We ran r²SCAN+D3(BJ)-ATM on the (10-10) surface of Mg5Bi [R32] (8.0 Å film) (remark: doubtful: it includes the strain energy of another functional's geometry) and found that its surface formation energy is 0.70 J/m².
We ran DFT-r2SCAN on Y4PdGa3 [Pmm2] and found that its average net Bader charge per Y atom is 1.59 e, its average net Bader charge per Pd atom is -1.87 e and its average net Bader charge per Ga atom is -1.49 e.
When P-gold(I) bromide (T = 300 K) is calculated with r²SCAN+rVV10, the a-axis κph within one 100 nm crystallite is 1.0 W m⁻¹ K⁻¹, the lattice thermal conductivity along the b axis within a single 100 nm grain is 1.0 W m⁻¹ K⁻¹ and the single-grain lattice thermal conductivity κl (c axis, 100 nm grain) is 0.23 W m⁻¹ K⁻¹.
When C8N4S3 [P21/c] is calculated with r²SCAN+rVV10 shifted to the HSE06 gap, the index of refraction at 589 nm for light polarized 56° from the c-axis is 1.73, the refractive index at 589 nm in a direction 22° from the a axis is 2.41 and the index of refraction along b at a wavelength of 589 nm is 2.42.
We ran DFT-r2SCAN on KLi2As [Pmmn] and found that its magnetization M is 0.00 μB per atom.
We ran OFR2 on Ti3Pt2NiAl3 [P-62m] and found that its ΔEf is -0.83 eV per atom.
We ran DFT-r2SCAN on Ti8Sn [I4/mmm] (remark: metallic, and in good metals electrons carry most of the heat) and found that its ratio of bulk modulus to shear modulus is 2.51, its longitudinal acoustic velocity is 5.69 km s⁻¹, its shear wave velocity is 2.90 km s⁻¹, its mean sound velocity vm is 3.25 km s⁻¹, its θD is 372 K and its theoretical minimum κL is 0.94 W m⁻¹ K⁻¹.
When GaAlPSb [P3m1] (+2.25% [0001]/[11-20] shear strain) is calculated with r²SCAN+D3(BJ), the energy relative to the unstrained structure is 1.135 meV per atom and the shear stress σs is 0.683 GPa.